crystal	space group	functional	result
Sn3AsS6	P21/m	r²SCAN+rVV10	DOS at the Fermi level (SOC included) 0.23 per eV per atom
La2PtCu3Sn4	P-4m2	DFT (r2SCAN)	DOS at the Fermi level (SOC included) 0.41 per eV per atom
Mg5PtAu4	P4/mmm	DFT (r2SCAN)	DOS at the Fermi level (SOC included) 0.28 per eV per atom
Pt2USi2	P4/nmm, No. 129	DFT (r2SCAN)	DOS at the Fermi level (SOC included) 0.52 per eV per atom
AgPtBa6	P-31c, No. 163	DFT (r2SCAN)	DOS at the Fermi level (SOC included) 0.67 per eV per atom
SnIn2Eu	P4/mmm, No. 123	DFT (r2SCAN)	DOS at the Fermi level (SOC included) 0.62 per eV per atom
IrRu2Cr	P4/mmm, No. 123	DFT (r2SCAN)	DOS at the Fermi level (SOC included) 1.20 per eV per atom; binding energy per atom relative to free atoms (SOC included) 5.56 eV per atom
In4Au	Ccce, No. 68	DFT (r2SCAN)	DOS at the Fermi level (SOC included) 0.40 per eV per atom